formula & symmetry & theory & remark & total magnetic moment [μB/formula unit] \\
\hline
Mn₃FePt₂ & P4/mmm & vdW-DF-cx & another spin order may be lower & 10.81 \\
MnIr₂Ga & Fm-3m & DFT-PBEsol & other calculations of this phase find no net moment & 4.03 \\
skutterudite PrRu₄P₁₂ & - & DFT-HSE06 & 4f moments left out & 0.00 \\
CrCu₃ & I4/mmm & r2SCAN+rVV10 & - & 0.00 \\
Ag₁₁ScRuO₄(PO₄)₃ & P1 & DFT-r2SCAN & - & 0.00 \\
SrNiSnH₂ & P6₃/mmc & DFT-r2SCAN & - & 0.47 \\
SrO₂ & Cmce & rev-vdW-DF2 & - & 0.00 \\
TiCo₅Ge₄ & P4/mmm & DFT-PBEsol & another spin order may be lower & 2.79 \\
TiW₃ & Immm & DFT-r2SCAN & - & 0.00 \\
ScAsSe & P4/nmm & r2SCAN+rVV10 & - & 0.00 \\
Cr₂OsO₆ & P4₂/mnm & DFT-r2SCAN & - & 0.00 \\
ZrCrN2 & P4/mmm & DFT-r2SCAN & another spin order may be lower & 3.09 \\